Formula & Symmetry & Functional & Result \\
\hline
ThIr2 & Fd-3m & r2SCAN meta-GGA & elastic constant (C11) 293 GPa; elastic constant (C12) 179 GPa; elastic constant (C44) 99.2 GPa \\
TiPS & Immm & r2SCAN meta-GGA & elastic constant (C44) 87.4 GPa; elastic constant (C55) 105 GPa; elastic constant (C66) 81.2 GPa \\
Sr2Ag4InGa3 intermetallic & P-4m2 & r2SCAN meta-GGA & elastic constant (C11) 88.7 GPa; elastic constant (C12) 31.2 GPa; elastic constant (C13) 54.1 GPa; elastic constant (C33) 87.9 GPa; elastic constant (C44) 26.0 GPa; elastic constant (C66) 19.0 GPa \\
Ni2CoTi3(PO4)6 & P1 & r2SCAN+U & elastic constant (C45) -2.7 GPa; elastic constant (C46) 0.2 GPa; elastic constant (C56) 2.1 GPa \\
W2CuAl5 & P4/mmm & r2SCAN meta-GGA & elastic constant (C11) 281 GPa; elastic constant (C12) 148 GPa; elastic constant (C13) 78.6 GPa; elastic constant (C33) 342 GPa; elastic constant (C44) 121 GPa; elastic constant (C66) 177 GPa \\
SrMgTiPt2 intermetallic & I-4m2 & r2SCAN meta-GGA & elastic constant (C11) 124 GPa; elastic constant (C12) 71.2 GPa; elastic constant (C13) 78.5 GPa; elastic constant (C33) 140 GPa; elastic constant (C44) 26.5 GPa; elastic constant (C66) 42.2 GPa \\
TiPd2Au4 intermetallic & C2/m & r2SCAN meta-GGA & elastic constant (C11) 213 GPa; elastic constant (C12) 155 GPa; elastic constant (C13) 126 GPa; elastic constant (C22) 218 GPa; elastic constant (C23) 154 GPa; elastic constant (C33) 223 GPa \\
Sc2Ni4Pd2B & P4/mmm & r2SCAN meta-GGA & elastic constant (C11) 280 GPa; elastic constant (C12) 112 GPa; elastic constant (C13) 125 GPa; elastic constant (C33) 247 GPa; elastic constant (C44) 47.0 GPa; elastic constant (C66) 44.9 GPa \\